We ran r²SCAN+rVV10 on tetragonal ZrSiSe (zirconium silicon selenide) (I4/mmm, #139) and found that its unit cell volume (12 atoms) is 231.1 Å³. When trigonal Si3C (P3m1, #156) is calculated with WC, the unit cell volume (Z = 1) is 58.25 Å³. When triclinic WOBr2I2 (P1, #1) is calculated with rev-vdW-DF2, the unit cell volume is 344.7 Å³ and the number of atoms in the cell is 12. We ran MACE-MPA-0 (machine-learned potential) on D019 V3Sn and found that its unit cell volume is 123.6 Å³, its number of formula units Z is 2 and its volume per atom is 15.45 Å³.